DFT results

PBEsol+DMFT gives tetragonal CoIrNi2 in P4/mmm an electronic specific-heat coefficient γ of 30.788 mJ/(mol K²). PBEsol+DMFT gives orthorhombic cobalt monoboride (CoB) in Cmcm an electronic specific-heat coefficient γ of 1.974 mJ/(mol K²). Experimentally, CoB (Pnma) has a Sommerfeld coefficient of 0.66 mJ/(mol K²). PBEsol+DMFT predicts that a thin (100)-oriented layer of cobalt diselenide (CoSe2) (around 9 Å in thickness) has an electronic specific-heat coefficient γ of 8.715 mJ/(mol K²). PBEsol+DMFT predicts that a tetragonal AlNNiO(100) slab in P4/nmm (thickness t = 7.1 Å) has an electronic specific-heat coefficient γ of 6.688 mJ/(mol K²).